Computed values

formula & space group & theory & remark & result \\
\hline
SbPS & #1 & r²SCAN and r²SCAN+rVV10 & signs depend on the cell's orientation & r42 0.37 pm/V; r12 -0.31 pm/V; r32 0.18 pm/V; r61 -0.18 pm/V; r23 -0.16 pm/V; r51 -0.07 pm/V \\
FeSi4As4 & #1 & r2SCAN & signs depend on the cell's orientation & r53 -0.43 pm/V; r12 0.33 pm/V; r32 0.27 pm/V; r62 -0.24 pm/V; r11 0.21 pm/V; r31 -0.20 pm/V \\
Cd5(BO3)3F & #8 & r2SCAN & signs depend on the cell's orientation & r62 0.82 pm/V; r23 0.18 pm/V; r51 0.03 pm/V; r53 0.00 pm/V \\
4H-silicon carbide & - & r2SCAN & signs depend on the cell's orientation & r51 0.27 pm/V; r13 0.25 pm/V; r33 -0.05 pm/V \\
Y2Ag2SeS3 & #8 & r2SCAN & signs depend on the cell's orientation & r31 -0.26 pm/V; r62 0.25 pm/V; r23 -0.12 pm/V; r21 -0.03 pm/V \\
stillwellite-type LaSiBO5 & #144 & r2SCAN & signs depend on the cell's orientation & r33 0.61 pm/V; r11 -0.44 pm/V; r22 -0.37 pm/V; r51 -0.28 pm/V; r13 0.12 pm/V; r41 -0.08 pm/V \\
Ca2Ge7O16 & #117 & r2SCAN & signs depend on the cell's orientation & r13 0.29 pm/V; r51 -0.17 pm/V \\
BaAg2SiS4 & I222 & r2SCAN & signs depend on the cell's orientation & r52 3.29 pm/V; r41 2.83 pm/V; r63 2.15 pm/V \\
CdBeTe2 & Cm & r²SCAN and r²SCAN+rVV10 & signs depend on the cell's orientation & r11 -2.69 pm/V; r42 2.38 pm/V; r31 1.77 pm/V; r33 -1.67 pm/V; r53 1.53 pm/V; r23 1.35 pm/V \\